{"formula": "tetragonal MnLi2I4", "sg": "I-42m, #121", "xc": "r2SCAN+U+rVV10", "sizes of spin moments (with spin-orbit coupling, Mn) [μB]": 4.51}